First-principles data

[DFT (r2SCAN)] HfCuIn (space group P63mc): ΔE_f = -0.22 eV/atom
[hybrid DFT (HSE06)] Ti2PdZn (space group I4/mmm): volume per atom = 15.4 Å³ per atom
[DFT (r2SCAN)] Y8GeAs4S3 (space group R-3m): ratio of absorption cross-section to particle volume for a small sphere suspended in water at wavelengths of 400 to 700 nm = 12 μm²/μm³, ratio of absorption cross-section to particle volume for a small sphere suspended in water at wavelengths of 700 to 1350 nm = 13 μm²/μm³
[TPSS] pyrite-type palladium diselenide, under 4 GPa pressure: DOS within ~0.4 eV of E_F = 0.553 states/eV per atom
[r2SCAN+U+rVV10] Cs2VCl4F2 (space group C2/m): n-type DOS effective mass = 22 m_0, effective conduction band density of states (300 K) = 2.5e+21 per cm³, splitting between the lowest CB and the next like-spin CB = 0.00 eV, hole effective mass = 12 m_0, valence band DOS mass = 7.5 m_0, effective density of states at the valence band edge at 300 K = 5.1e+20 per cm³
[r2SCAN+U] FrNiCoF6 (space group Imma): F_vib(50 K) = 46 meV/atom, F_vib(100 K) = 42 meV/atom, F_vib(200 K) = 25 meV/atom, F_vib(298 K) = 0.0 meV/atom, F_vib(600 K) = -118 meV/atom, F_vib(1000 K) = -332 meV/atom
[HSE06+BSE] dimagnesium silicate (space group P-3m1), (0001) in-plane biaxial strain of -2.4%, no out-of-plane cell relaxation: E_b (lowest direct exciton) = 0.763 eV, n(589 nm) with excitonic effects = 1.716 [observed: unstrained Mg2SiO4 (olivine): refractive index 1.651 (at 589 nm, mean index)]
[r2SCAN shifted to the HSE06 gap] Ba3Y2O5F2 (space group I4/mmm): ordinary refractive index at 589 nm = 1.86, refractive index for 589 nm light polarised parallel to the c-axis = 1.84
[DFT (r2SCAN)] Li6Nb2O7 (space group P-1), (212) surface, ending in Li over LiNbO: mean tensile surface stress (τ_11 + τ_22)/2 = 1.5 N/m
[hybrid DFT (HSE06)] glassy Al3NO3, O vacancy, avg. over sites (remark: this method missed its lab check in oxides; a learned potential made the glass): vertical defect level above E_v, charge state -1 to 0 = 3.12 eV, vertical CTL (-1 → 0) depth from the CBM = 1.46 eV, vertical defect level above E_v, charge state -2 to -1 = 3.31 eV, vertical CTL (-2 → -1) depth from the CBM = 1.27 eV
[DFT (r2SCAN)] Na4Ag2BiP (space group Amm2): n-type DOS effective mass = 0.57 m_0, effective conduction band density of states (300 K) = 1.1e+19 per cm³, energy difference between the first and second conduction bands = 0.09 eV, hole effective mass = 0.63 m_0, valence band DOS mass = 0.78 m_0, effective density of states at the valence band edge at 300 K = 1.7e+19 per cm³
[DFT (r2SCAN)] SbO2 (space group Pna21): 44 component of the elastic stiffness tensor in Voigt notation = 56.5 GPa, 55 component of the elastic stiffness tensor in Voigt notation = 63.4 GPa, 66 component of the elastic stiffness tensor in Voigt notation = 105 GPa
[DFT (r2SCAN)] Sr12RhPd6 (space group R-3): main component V_zz of the EFG tensor at Rh = -2.93 ×10²¹ V/m², Rh-site field-gradient asymmetry parameter = 0.00, main component V_zz of the EFG tensor at Pd = 3.41 ×10²¹ V/m², Pd-site field-gradient asymmetry parameter = 0.93, magnitude of C_Q(Pd) = 54.5 MHz, frequency of the uppermost Pd NQR line = 14.6 MHz
[r2SCAN+U] Ba2YCr3O8 (space group P4/mmm): ΔE_f = -2.80 eV/atom
[hybrid DFT (HSE06)] ZnMgPN3 (space group Cmc21), random alloy: calculated E_g^SOC = 4.55 eV, calculated minimum of E_c(k) − E_v(k) over the k-points evaluated = 5.52 eV, calculated bowing constant of the band gap = 0.49 eV
[r2SCAN+rVV10] BiIn2S4 (space group P4/nnc): shear modulus G = 15 GPa, E = 37 GPa